Simulation summary

Mg2Zn2Sn (Cmmm) by r²SCAN => unit cell volume (10 atoms) 193.4 Å³, volume per atom 19.34 Å³
Ba3Sr (P-6m2) by PET-OMAD-S (machine-learned potential) => unit cell volume 226.7 Å³, number of atoms in the cell 4, volume per atom 56.67 Å³
Mn3Co4Sn (I4/mmm) by r²SCAN => unit cell volume (Z = 2) 197.1 Å³, volume per atom 12.32 Å³
La2NiMnO6 (C2) by r2SCAN+U => unit cell volume (80 atoms) 959.2 Å³
Au4In4Sn3Bi (Pm) by PET-MAD-S 1.6 (machine-learned potential) => unit cell volume (12 atoms) 298.3 Å³
K2NiO2 (I4/mmm) by PW91 => unit cell volume 201.9 Å³, number of atoms in the cell 10
SrZnGe (P63/mmc) by r²SCAN => unit cell volume (Z = 2) 146.6 Å³
LaYO3 (P21/m) by PBEsol => unit cell volume 145.6 Å³, number of atoms in the cell 10
L12 YPt3 (Pm-3m) by PET-OMATPES (a learned potential that was trained on r2SCAN), at its own relaxed structure and not DFT's => unit cell volume 68.88 Å³, number of formula units Z 1, volume per atom 17.22 Å³
SrWTeO6 (P-421m) by r²SCAN => unit cell volume 276.8 Å³, number of formula units Z 2, volume per atom 15.38 Å³
CdRuBr6 (P312) by r2SCAN+rVV10 => unit cell volume (8 atoms) 232.6 Å³, volume per atom 29.08 Å³
Y8RhIn3 (P63mc) by r²SCAN => unit cell volume (Z = 2) 667.9 Å³
S (C2/m) by PBE (remark: doubtful) => unit cell volume 119.1 Å³, number of atoms in the cell 6
Sc5SbTe4 (Immm) by r2SCAN+rVV10 => unit cell volume 503.2 Å³, number of atoms in the cell 20
Li8Cu16GaSi7 (Fm-3m) by r²SCAN => unit cell volume 1494 Å³, number of formula units Z 4
pyrite-type PdS2 by r2SCAN+SOC => unit cell volume (12 atoms) 208.1 Å³, volume per atom 17.34 Å³
Cd4SnSiO8 (C2/m) by SevenNet-0 (machine-learned potential) => unit cell volume 378.8 Å³, number of atoms in the cell 28
FePt (Pmma) by r²SCAN => unit cell volume (4 atoms) 56.00 Å³
Sr4CoO6 (R-3c) by r2SCAN+U => unit cell volume (hexagonal axes) 941.8 Å³, number of atoms in the cell 66, volume per atom 14.27 Å³
Tb2Ni5Au2Cu3 (Pmmm) by PBE => unit cell volume 185.0 Å³, number of formula units Z 1
ThCr2Si2-type BaPd2As2 by PBEsol => unit cell volume 208.5 Å³, number of formula units Z 2
In2(CN2)3 (R-3c) by r²SCAN => unit cell volume (hexagonal axes, Z = 6) 929.9 Å³
orthorhombic Bi2SiO5 (Cmc21) by SevenNet-l3i5 (machine-learned potential) => unit cell volume 462.9 Å³, number of atoms in the cell 32
cubic Laves phase YIr2 by rVV10 => unit cell volume (Z = 8) 448.1 Å³, volume per atom 18.67 Å³